DFT results

Rh (001) deposited on ZrSiO4 (101)
functional: r²SCAN+rVV10 with HSE06 band edges
Φ_Bn: 3.18 eV

ordered In0.125Ga0.625Al0.25P (R3m)
functional: r2SCAN meta-GGA
softest optical mode frequency at q = 0 (negative if unstable): 38.21 1/cm
Tr(κ_L)/3 at 300 K: 34.75 W/(m K)
lattice contribution to the thermal conductivity normal to the c axis at 300 K: 41.98 W/(m K)
lattice thermal conductivity parallel to c (300 K): 20.29 W/(m K)
isotropic average of the lattice thermal conductivity tensor at 300 K in the absence of isotopic disorder: 35.82 W/(m K)

AgGaTe1.8S0.2 (I-42d), random alloy
functional: r²SCAN+rVV10
formation energy per atom: -0.3 eV/atom

Cu8Ge (I4/mmm)
functional: r2SCAN meta-GGA
hyperbolic window width ΔE: 0.00 eV
CIELAB chroma C*_ab: 12
color coordinate L*: 86
red–green coordinate a*: 6
colour coordinate b*: 11
minimum plasma frequency over polarization directions: 6.99 eV

Zn2Ru (P4/mmm)
functional: HSE06 hybrid DFT
bulk modulus B_0: 118 GPa

Ge2ON2 (Cmc21)
functional: r2SCAN meta-GGA
electronic dielectric constant: 3.83
ionic dielectric constant ε_ion: 3.27
refractive index (RI): 1.96
Δn: 0.114
reflectance in the transparent region below the gap: 0.105
high-frequency polarizability α_∞: 8.00 Å³ per formula unit
observed: Ge2ON2 (phase not stated): refractive index = 1.8 (film, GeO2 layer nitrided by long ammonia anneal)

Si3GeO8 (Cc)
functional: r2SCAN meta-GGA
mean bond length at the Si site for 4-fold coordination: 1.617 Å
mean bond length at the Ge site for 4-fold coordination: 1.729 Å

LaZn3Al (Cmme)
functional: r2SCAN meta-GGA
orbital-resolved DOS at E_F for La 5d (eV⁻¹ per La atom): 1.27
orbital-resolved DOS at E_F for La 4f (eV⁻¹ per La atom): 0.078
orbital-resolved DOS at E_F for Zn 3d (eV⁻¹ per Zn atom): 0.014
orbital-resolved DOS at E_F for Al 3p (eV⁻¹ per Al atom): 0.30

LaB3O6 (C2/c), C on O's site, site 8f at 0.1 0.31 0.99, in the growth that favours it most
functional: r²SCAN with HSE06 band edges
formation energy in the +4 charge state with the Fermi level at the valence band maximum: -4.74 eV
formation energy in the +3 charge state with the Fermi level at the valence band maximum: -2.93 eV
formation energy in the +2 charge state with the Fermi level at the valence band maximum: -1.85 eV
formation energy in the +1 charge state with the Fermi level at the valence band maximum: 1.00 eV
formation energy in the -1 charge state with the Fermi level at the valence band maximum: 7.23 eV
formation energy in the -2 charge state with the Fermi level at the valence band maximum: 11.29 eV

Na2Ge2S5 (Cmcm)
functional: r2SCAN meta-GGA
bulk modulus B_0: 20 GPa

Rb2LiRhF6 (R-3m)
functional: r2SCAN meta-GGA
effective mass of holes in the a–b plane: 32 m₀

TlCuNpS3 (Cmcm), 237Np Mössbauer spectrum
functional: r2SCAN meta-GGA
Np IS vs. NpAl2: 1 mm/s